YSc2Cu (Pnma) by r2SCAN → average spin moment per Sc atom including induced moments 0.63 Bohr magnetons
tetragonal MoO2 (101)/rhombohedral CaPdF6 (01-12) stack by r2SCAN+rVV10 (remark: this method failed a lab check: work of separation) → work of interfacial separation 2.68 J/m^2
ZrIn (I41/amd) by r2SCAN → zirconium 4d occupation number per atom 3.1, occupied Zr 4d band center relative to the Fermi level -1.46 eV, indium 5s occupation number per atom 1.1, occupied In 5s band center relative to the Fermi level -5.68 eV, indium 5p occupation number per atom 2.2, occupied In 5p band center relative to the Fermi level -2.37 eV
B1 MgO (100) on cubic BaO (100) by r2SCAN+rVV10 with HSE06 band edges → band offset VBM(MgO) − VBM(BaO) -1.10 eV, band offset CBM(MgO) − CBM(BaO) 2.37 eV
wurtzite magnesium telluride (P63mc) by rev-vdW-DF2 → calculated lowest direct bandgap 2.400 eV; vs observed: band gap 3.49 eV (β, wurtzite, direct)
hydrogen (I4/mmm) by MS0 → calculated lowest direct bandgap 9.962 eV; vs observed: H2 (solid, P63/mmc): optical gap 11.1 eV (solid hydrogen, absorption edge, approximate)
hexagonal AlN (10-10)/rhombohedral AgScO2 (01-12) stack by r2SCAN+rVV10 → work of interfacial separation 1.32 J/m^2, closest atomic contact across the interface 1.81 Å, interface dipole potential step ΔV 0.295 eV
SrPdAgAsSb (P4/nmm) by MACE-MPA-0 (machine-learned potential) → volume per atom 23.8 Å³/atom
quartz (silica) (P3221), C-K pair (C_{Si}–K_{i}) by PBE0 → complex binding energy (energy released on pairing) for C_{Si}[+1] + K_{i}[+1] → (C_{Si}–K_{i})[+2] 0.09 eV, complex binding energy (energy released on pairing) for C_{Si}[0] + K_{i}[+1] → (C_{Si}–K_{i})[+1] 0.25 eV
DyRbSe2 (R-3m) by MACE-MPA-0 (machine-learned potential) → heat of formation -1.75 eV per atom
Mg4InSn5 (P4/mmm) by r2SCAN → ε_2 at 0.5 eV excluding the intraband (Drude) term 132, ε_2 at 0.75 eV excluding the intraband (Drude) term 55, ε_2 at 1 eV excluding the intraband (Drude) term 43, ε_2 at 1.25 eV excluding the intraband (Drude) term 36, ε_2 at 1.5 eV excluding the intraband (Drude) term 26, ε_2 at 2 eV excluding the intraband (Drude) term 26
CeNiSb2 (P21/m) by r2SCAN → ρ 7.75 g/cm^3
high-temperature Ru2Ge3, Ag at the Ru position (AgRu) (site 1 of 3), 1 of 16 replaced by r2SCAN → a 5.777 Å, unit-cell parameter c 9.264 Å, avg. dopant–NN distance (6 neighbors) 2.590 Å, atomic volume change ΔΩ/Ω_0 1.298 %
Ta2ZnC (R-3m) by PBEsol → direction-averaged ρλ 24.56 10⁻¹⁶ Ω m², basal-plane ρλ 25.81 10⁻¹⁶ Ω m², ρ_0λ along c 22.39 10⁻¹⁶ Ω m², ν_H 0.285, longitudinal sound speed in the polycrystalline material 5.020 km s⁻¹, polycrystalline shear wave velocity 2.754 km s⁻¹
CaYAu5Ga2 (P4/mmm) by r2SCAN → optical dielectric constant (real part, 633 nm) -7.8, Im(ε) at 633 nm 19
Sm2ErYP4 (P2/m) by r2SCAN → shortest Er–P distance 2.83 Å, shortest Y–P distance 2.84 Å, shortest Sm–P distance 2.89 Å
Sc3Bi2As (Fddd) by r2SCAN+rVV10 → plasma energy ħω_p 2.59 eV, rms Fermi velocity ⟨v_F²⟩^(1/2) 6.04 ×10⁵ m/s, interconnect figure of merit ρλ 45.9 ×10⁻¹⁶ Ω m², lowest Drude plasma frequency 2.52 eV, maximum plasma frequency 2.69 eV, product of bulk resistivity and mean free path (ρ_0λ) along the optimal axis 42.5 ×10⁻¹⁶ Ω m²
Mg3Ca (Pm-3m) by HSE06 (remark: without LO-TO splitting) → highest Γ-point phonon frequency 221 cm⁻¹
Mn2CoPo3 (Cmc21) by r2SCAN → net spin moment 0.00 μ_B/atom
spinel ZnCr2O4 (110)/cubic Cu3NbSe4 (110) stack by r2SCAN+rVV10 → work of interfacial separation 1.32 J/m^2, closest atomic contact across the interface 1.95 Å, interface dipole potential step ΔV 0.18 eV
ScHf3Ir2 (Pmc21) by r2SCAN → average interband ε₂ between 800 and 2500 nm 24
ScInS3 (Cmc21) by r2SCANh → calculated minimum direct band gap 2.85 eV, calculated band-gap energy (incl. SOC) 2.77 eV, ρ 3.54 g/cm^3, energy above the lowest-energy combination of other phases 41 meV per atom
PON9 (P21/c), (001) slab by r2SCAN+rVV10 → surface energy 0.16 J/m^2
pseudocubic Si3P4 (P-43m), missing P atom (VP) by r2SCAN with HSE06 band edges → ZPL energy for electron capture by the +1 charge state 0.60 eV, lattice relaxation energy for electron capture by the +1 charge state 0.22 eV, average phonon energy for electron capture in charge state +1 27 meV, lower limit of the Huang-Rhys parameter for electron capture at q = +1 8.1, classical electron capture barrier for charge state +1 0.17 eV, PL band maximum ħω_max for radiative capture of a CBM electron in charge state +1 0.39 eV